Simulation summary

1. CaGaSi in P63/mmc, #194: r2SCAN cell volume 258.1 Å³, number of formula units Z 4, volume per atom 21.51 Å³
2. Gd5Si3 in P63/mcm, #193: AM05 unit cell volume 392.3 Å³, number of formula units Z 2, volume per atom 24.52 Å³
3. needle-like SrHfSe3 in Pnma: PBE volume of the unit cell 524.6 Å³, number of formula units Z 4
4. In2GaAsP2 in I-4m2, #119: LDA unit cell volume 285.8 Å³, number of formula units Z 2
5. RuFe in Cmmm, #65: PBEsol conventional cell volume (4 atoms) 50.34 Å³, volume per atom 12.59 Å³
6. ordered In0.75Al0.25Sb in P2/m, #10: PET-OMat-S (machine-learned potential) volume of the unit cell (8 atoms) 223.4 Å³
7. Bi4PO4I in C2/m, #12: PBEsol cell volume (20 atoms) 385.2 Å³
8. Ca3Pt3In in Cmcm, #63: r2SCAN unit cell volume 642.6 Å³, number of formula units Z 4
9. ZnAlCl4 in P-1, #2: r2SCAN+D3(BJ) unit-cell volume (Z = 2) 312.1 Å³
10. calcium pyroantimonate in P21, #4: r2SCAN unit-cell volume 565.0 Å³, number of atoms in the cell 44, volume per atom 12.84 Å³
11. Ba4NpSe6 in R-3c, #167: r2SCAN+rVV10 cell volume (hexagonal axes, Z = 6) 2168 Å³
12. rock-salt CaS in Fm-3m: r2SCAN cell volume (8 atoms) 184.8 Å³
13. Al2V3Mo3 in Pmm2, #25: PBE unit cell volume 118.1 Å³, number of atoms in the cell 8
14. Pd2PbGe in Pmn21: PBE volume of the conventional unit cell (8 atoms) 156.8 Å³
15. SnCu3O4 in Pmm2, #25: MACE-MPA-0 (machine-learned potential) cell volume V (Z = 1) 104.1 Å³
16. CrTi2MoN4 in R3m, #160: PBEsol conventional cell volume (hexagonal axes) 221.6 Å³, number of formula units Z 3